First-principles data

With r²SCAN, we obtain for Ca₂AuZnSn₂ in P-6m2 an abs(CQ) for Zn of 21.3 MHz and a Zn NQR frequency ν_NQR (highest line) of 6.39 MHz.
Calculations on Pb at the Ga position (next to 4 P) in Ga₃Al₄P₆As in R3m (1 in 9) with HSE (remark: doubtful) yield a net spin magnetization integrated over the cell of 1 μ_B.
With r2SCAN+rVV10, we obtain for La₆TeSe₂S₃ in C2/m a ΔEf of -2.29 eV atom⁻¹.
Calculations on P in place of Si at the interface of Mo(110) on 4H-SiC(0001) (1.22×10¹⁴ per cm²) with r²SCAN (remark: a lone dopant may differ; an idealized interface; this method failed its lab check on Si and Ge) yield a substitutional site energy on the Si site in the interior of 4H-SiC, relative to the main interface site of 1.92 eV, an E(Si site, 5th atomic layer of 4H-SiC) − E(main interface site) of 1.28 eV, an energy relative to the main interface site for a dopant substituting for Si in the 3rd atomic layer of 4H-SiC of 0.76 eV and an E(Si site, 1st atomic layer of 4H-SiC) − E(main interface site) of 0.00 eV.
With r²SCAN, we obtain for Ti₂NbP in Pnma a σ_abs/V for a small spherical nanoparticle in water at λ = 400–700 nm of 12 μm²/μm³ and a σ_abs/V for a small spherical nanoparticle in water at λ = 700–1350 nm of 4.2 μm²/μm³.
Calculations on monolayer LaOCl stacked on monolayer Cu₂WS₄ with r2SCAN+rVV10 with HSE06 band edges yield a conduction-band edge of LaOCl above that of Cu₂WS₄ of 1.73 eV.
Calculations on Rb3Tm2PuS6 in C2/m with r2SCAN+rVV10 yield an energy offset ΔE to the next same-spin valence band of 0.00 eV and an energy separation between the spin-up and spin-down valence-band maxima of 1.42 eV.
With r2SCAN+rVV10, we obtain for WMo3Se2S6 in P-6m2 an E above hull of 26 meV per atom, a cohesive energy per atom of 5.08 eV atom⁻¹, a density of 6.09 g cm⁻³ and a ΔEf with SOC of -0.881 eV atom⁻¹.
With r²SCAN, we obtain for the (01-1) surface of CuNiF5 in P-1 (ending in F over F and CuNiF) a shift of the outer F atoms toward the vacuum, relative to the slab midplane of -0.03 Å.
Calculations on TiP2S6 in R3 with r2SCAN+rVV10 yield a B0 of 23 GPa.
With r2SCAN+rVV10, we obtain for La₂Te in Cmcm a mean atoms-in-molecules (AIM) charge on La of 0.78 e and a mean atoms-in-molecules (AIM) charge on Te of -1.55 e.
With r²SCAN, we obtain for AgRhF₆ in P-1 a shear modulus of elasticity of 14.1 GPa, a modulus of elasticity of 36.7 GPa, a Poisson's ratio ν of 0.30, a density of 5.01 g cm⁻³, a hydrostatic bulk modulus of 29.1 GPa and a universal anisotropy index A^U of 3.8.
Calculations on a neutral Al antisite on the B site (site 2 of 2) in AlB₄N₅ in Imm2 (50-atom cell) with GFN1-xTB (tight binding) yield a calculated largest energy gap near the Fermi level of 3.005 eV and a calculated occupied-unoccupied gap of 3.005 eV.
With r²SCAN, we obtain for Ti₅Ni₆Zn in Immm a distance between the nearest titanium and nickel atoms of 2.47 Å and a distance between the nearest nickel and zinc atoms of 2.69 Å.
With r²SCAN, we obtain for LiHoP₄O₁₂ in C2/c an average self-force constant of Li of 66 N/m, an average self-force constant of Ho of 214 N/m, an average self-force constant of P of 1046 N/m and an average self-force constant of O of 397 N/m.
With r²SCAN, we obtain for Na₅Y₄Si₄O₁₆F in I-4 a shear modulus of elasticity of 54.5 GPa, a modulus of elasticity of 141 GPa, a Poisson's ratio ν of 0.30, a density of 3.95 g cm⁻³, a hydrostatic bulk modulus of 116 GPa and a universal anisotropy index A^U of 0.11.
Calculations on Al₂CTe in I-42d with r2SCAN + spin-orbit coupling (remark: The undoped crystal's own electrons and holes change the coefficient by 10 μV/K or more up to 10¹⁸ per cm³ at 900 K, and the second set's often at heavier doping and lower temperature too. Those values hang on the gap, and on giving electrons and holes the same relaxation time. r2SCAN usually makes a gap too narrow. HSE06 gives these bands a gap of 1.26 eV) yield an intrinsic Saa(600 K) of -508 μV K⁻¹, an intrinsic Saa(900 K) of -336 μV K⁻¹, a c-axis Seebeck coefficient αc (undoped, T = 600 K) of -133 μV K⁻¹ and a c-axis Seebeck coefficient αc (undoped, T = 900 K) of -70 μV K⁻¹.
Calculations on Ti₄MoCu₃ in P4/mmm with r²SCAN yield a ΔEf of -0.11 eV atom⁻¹.
Calculations on Nb₆PtSn in Pm-3 with r²SCAN yield a CIELAB lightness of 84, a CIELAB red-green coordinate a* of 0.00, a CIELAB b* of 3 and a colour coordinate C* (CIELAB) of 3.
Calculations on HfRh₄Ga₃ in P4/mmm with r²SCAN yield an ωp of 4.22 eV, an RMS Fermi velocity of 5.30 ×10⁵ m/s, a ρ·λ of 15.4 ×10⁻¹⁶ Ω m², an ωp,min of 3.39 eV, a maximum Drude plasma frequency of 5.53 eV and a ρλ product along the best axis of 9.05 ×10⁻¹⁶ Ω m².
With HSE, we obtain for TlNiPuF₆ in P-31c a calculated smallest valence-to-conduction band separation at the same k-point of 3.86 eV.
With r²SCAN, we obtain for Mg2SnO4 in P4122 a percent change in lattice parameter a per 1% change in volume of 0.34 and a percent change in lattice parameter c per 1% change in volume of 0.32.
Calculations on In₂AlGa₃Se₆ in P1 (P1 order) with rev-vdW-DF2 yield a ΔEf of -0.54 eV atom⁻¹.
Calculations on InF₂ in C2/m with r²SCAN yield an average phonon frequency of the In atoms of 138 cm-1 and an average phonon frequency of the F atoms of 270 cm-1.
Calculations on Hf₃O₃N₂ in Cm with r²SCAN yield an energy separation ΔE to the next valence band of 0.06 eV.
Calculations on the (010) surface of BaSn2O3 in C2/c (ending in Ba over O, from the bulk band edges) with HSE yield a surface electron affinity (EA) of 0.40 eV.
With r2SCAN+rVV10, we obtain for Sr8NiCu2 in C2/m a (ρλ)_max (worst transport axis) of 60.1 ×10⁻¹⁶ Ω m² and a spin polarization P of the electric current of -37 %.
With r2SCAN with HSE06 band edges, we obtain for LiPrO₂ in P2₁/c (remark: only lower bounds) an n-type Fermi-level limit below the conduction band edge of 0.22 eV.
With HSE, we obtain for Ba at the Hf position complexed with a missing O atom in m-HfO₂ a (0/-1) thermodynamic transition level above the valence band edge of 4.67 eV, a (0/-1) thermodynamic transition level below the conduction band edge of 1.02 eV, a (-1/-2) thermodynamic transition level above the valence band edge of 5.15 eV, a (-1/-2) thermodynamic transition level below the conduction band edge of 0.53 eV, a (-2/-3) thermodynamic transition level above the valence band edge of 5.58 eV and a (-2/-3) thermodynamic transition level below the conduction band edge of 0.10 eV.
Calculations on KEuBr₃ in Cmcm with r2SCAN+rVV10 yield a ΔEf of -2.18 eV atom⁻¹.
Calculations on ordered InP₀.₅As₀.₅ in Pm with r²SCAN yield a mean atomic volume of 27.1 Å3/atom.
With r2SCAN+rVV10 with HSE06 band edges, we obtain for the RuSb₂(110) (Pnnm)/Ge(110) (Fd-3m) heterojunction a valence-band edge of RuSb₂ above that of Ge of -0.724 eV and a conduction-band edge of RuSb₂ above that of Ge of -0.873 eV.